[DFT-r2SCAN] SrCa2Ga in Cmcm: site moments (Sr) = 0.08 μB, site moments (Ca) = 0.07 μB
[r2SCAN+U] K3NiPd2O6 in C2/m: site moments (Ni) = 1.69 μB, site moments (Pd) = 0.29 μB
[r2SCAN+rVV10] C26H20FeN10O4S2 in P-1: site moments (Fe) = 3.46 μB
[DFT-r2SCAN] Sc12Co6Ga in Im-3: site moments (Sc) = -0.13 μB, site moments (Co) = 0.81 μB
[DFT-r2SCAN] UPu4S10 in I4/m: site moments (U) = 1.55 μB, site moments (Pu) = 4.25 μB
[r2SCAN+U+rVV10] FeUCl6 in C2/m: site moments (Fe) = 3.61 μB, site moments (U) = -1.86 μB
[DFT-r2SCAN] Ce2CdZnAs2O2 in P-4m2: site moments (Ce) = 0.93 μB
[r2SCAN+U] CsWF6 in C2/c: site moments (W) = 0.44 μB
[DFT-r2SCAN] VFeGaC in P-3m1: site moments (Ga) = 0.00 μB
[DFT-r2SCAN] Ac2RuO6 in P21/c: site moments (Ru) = 1.02 μB
[r2SCAN+rVV10] RbK2Cu2Cl6 in C2/m: site moments (Cu) = 0.34 μB
[DFT-r2SCAN] V5Mo4Mn in P4/mmm: site moments (Mn) = 2.89 μB